First-principles data

Ag1 As1 Mo1 S1 in P-6m2, hexagonal; r²SCAN+rVV10; volume of the conventional unit cell 145.1 Å³; number of atoms in the cell 8
IrNi6Ag in Fmmm; MACE-MPA-0 (machine-learned potential); volume of the conventional unit cell (32 atoms) 392.4 Å³
CsYbO2 in R-3m; DFT-HSE06; volume of the conventional unit cell (hexagonal axes) 210.8 Å³; number of atoms in the cell 12
titanium monosulfide (TiS) in P-6m2, hexagonal; DFT-r2SCAN; volume of the conventional unit cell 29.82 Å³; number of atoms in the cell 2
strontium titanium molybdenum oxide (Sr₂TiMoO₆) in P4/mmm, tetragonal; DFT-PBEsol; volume of the conventional unit cell (10 atoms) 120.5 Å³
Au2 Ge2 Te5 in P-3m1, trigonal; rVV10; volume of the conventional unit cell 244.5 Å³; number of formula units Z 1
CaSc₄Zn₅ intermetallic in P4/mmm, tetragonal; PET-OMAD-S (machine-learned potential); volume of the conventional unit cell (Z = 1) 189.1 Å³; volume per atom 18.91 Å³
titanium arsenide (Ti₃As₄) in I-43d, cubic; DFT-PBEsol; volume of the conventional unit cell (28 atoms) 457.5 Å³
FeRh₄ intermetallic in C2/m, monoclinic; DFT-r2SCAN; volume of the conventional unit cell 135.3 Å³; number of atoms in the cell 10
cesium lanthanum manganese selenide (CsLaMnSe₃) in Cmcm, orthorhombic; r²SCAN+rVV10; volume of the conventional unit cell 788.2 Å³; number of atoms in the cell 24
2H-CuInO2 in P63/mmc; r²SCAN+U; volume of the conventional unit cell (Z = 2) 109.6 Å³
B3 N1 Zr3 in P-3m1, trigonal; DFT-r2SCAN; volume of the conventional unit cell 165.3 Å³; number of atoms in the cell 14; volume per atom 11.81 Å³
silver manganese gallium selenide (Ag₂MnGaSe₄) in Aem2, orthorhombic; SevenNet-0 (machine-learned potential); volume of the conventional unit cell 831.6 Å³; number of atoms in the cell 32
lanthanum aluminum hydride (LaAlH₆) in R-3m, rhombohedral; DFT-r2SCAN; volume of the conventional unit cell (hexagonal axes, Z = 3) 232.1 Å³; volume per atom 9.670 Å³
lead tin telluride (PbSn₄Te₅) in C2/m, monoclinic; DFT (LDA); volume of the conventional unit cell (20 atoms) 616.6 Å³
cesium osmium oxide (Cs₂Os₂O₉) in R-3m, rhombohedral; DFT-r2SCAN; volume of the conventional unit cell (hexagonal axes) 882.6 Å³; number of atoms in the cell 39
TmCoGa₅ intermetallic in P4/mmm, tetragonal; DFT-r2SCAN; volume of the conventional unit cell 115.8 Å³; number of formula units Z 1
H3 Nb1 Se6 Ta2 in Cm, monoclinic; rev-vdW-DF2; volume of the conventional unit cell (Z = 2) 409.5 Å³; volume per atom 17.06 Å³
niobium manganese antimonide (NbMnSb) in F-43m, cubic; DFT-r2SCAN; volume of the conventional unit cell 225.0 Å³; number of atoms in the cell 12
C₂₀H₁₃Br₂Sb in P-1, triclinic; HSE06+D3; volume of the conventional unit cell (Z = 2) 890.9 Å³
lithium aluminum arsenide (LiAlAs₄) in F222, orthorhombic; r²SCAN+rVV10; volume of the conventional unit cell (24 atoms) 526.6 Å³
Br2 I1 Pb1 in C2/m, monoclinic; HSE06+D3; volume of the conventional unit cell (16 atoms) 773.6 Å³
Ge3 Si2 Sn1 in P3m1, trigonal; DFT-PBEsol; volume of the conventional unit cell (Z = 1) 141.9 Å³; volume per atom 23.66 Å³
corundum-type indium oxide; DFT-PBEsol; volume of the conventional unit cell (hexagonal axes, 30 atoms) 383.7 Å³